We ran r²SCAN with HSE06 band edges on a boron-site vacancy in Mg₂B₂₄C in P4̄n2 (crystallographic site 8i, (x, y, z) = (0.08, 0.33, 0.6)) and found that its transition level above valence band (-1/-2) is 1.94 eV, its transition level below conduction band (-1/-2) is 1.45 eV, its transition level above valence band (-2/-3) is 3.30 eV and its transition level below conduction band (-2/-3) is 0.09 eV.
When Pm on Zr's site in Fr2ZrW3O12 in C2 is calculated with HSE06 (remark: 4f levels left out), the transition level above valence band (+2/+1) is 1.28 eV, the transition level below conduction band (+2/+1) is 3.10 eV, the transition level above valence band (+1/-1) is 1.32 eV and the transition level below conduction band (+1/-1) is 3.07 eV.
When interstitial H in MgCdO2 in R3m is calculated with r²SCAN with HSE06 band edges, the transition level above valence band (+1/0) is 2.12 eV and the transition level below conduction band (+1/0) is 0.06 eV.
We ran HSE06 on Cl on O's site in C17H15N3O4S in P-1 (site 2i at 0.48 0.56 0.74) and found that its transition level above valence band (+1/0) is 0.37 eV, its transition level below conduction band (+1/0) is 2.56 eV, its transition level above valence band (0/-1) is 2.84 eV and its transition level below conduction band (0/-1) is 0.10 eV.
We ran DD-RSH-CAM on O vacancy in Ba3SiO5 in I4/mcm (site 4c at 0 0 0) (remark: further charges may be stable) and found that its transition level above valence band (+2/+1) is 3.51 eV, its transition level below conduction band (+2/+1) is 3.01 eV, its transition level above valence band (+1/0) is 4.93 eV and its transition level below conduction band (+1/0) is 1.59 eV.
When the tantalum self-interstitial in orthorhombic tantalum(V) nitride is calculated with r²SCAN with HSE06 band edges (remark: further charges may be stable), the transition level above valence band (+5/+4) is 1.56 eV, the transition level below conduction band (+5/+4) is 0.68 eV, the transition level above valence band (+4/+3) is 1.82 eV, the transition level below conduction band (+4/+3) is 0.41 eV and the transition level above valence band (+3/+1) is 1.95 eV.
We ran HSE06 on magnesium replacing gallium in ordered GaSb₀.₅P₀.₅ in I4̄2d and found that its transition level above valence band (0/-1) is 0.03 eV and its transition level below conduction band (0/-1) is 1.57 eV.
We ran r²SCAN with HSE06 band edges on interstitial H in pre-perovskite PbTiO3 in I4/m (remark: further charges may be stable) and found that its transition level above valence band (+1/-1) is 2.97 eV and its transition level below conduction band (+1/-1) is 0.55 eV.
When the silicon self-interstitial in 21R-silicon carbide is calculated with r²SCAN with HSE06 band edges (remark: further charges may be stable), the transition level above valence band (+4/+2) is 1.23 eV, the transition level below conduction band (+4/+2) is 1.50 eV, the transition level above valence band (+2/0) is 2.42 eV and the transition level below conduction band (+2/0) is 0.32 eV.
When a magnesium-on-indium antisite in InMg₂AgSe₄ in Cm is calculated with r²SCAN+rVV10 with HSE06 band edges (remark: further charges may be stable), the transition level above valence band (0/-1) is 0.43 eV and the transition level below conduction band (0/-1) is 0.72 eV.
When Ga on Si's site in diamond cubic Si in Fd-3m is calculated with r²SCAN with HSE06 band edges, the transition level above valence band (0/-1) is 0.14 eV and the transition level below conduction band (0/-1) is 1.00 eV. In experiments on Si (Fd-3m), the defect level above the valence band is 0.073 eV (for Ga, acceptor, ionization energy) and the defect level above the valence band is 0.074 eV (for Ga, shallow acceptor).
When manganese replacing lithium in Ta₃LiO₈ in C2/c is calculated with r²SCAN with HSE06 band edges (remark: further charges may be stable), the transition level above valence band (+5/+4) is 0.35 eV, the transition level below conduction band (+5/+4) is 4.59 eV, the transition level above valence band (+4/+3) is 0.38 eV, the transition level below conduction band (+4/+3) is 4.56 eV, the transition level above valence band (+3/+2) is 1.88 eV and the transition level below conduction band (+3/+2) is 3.06 eV.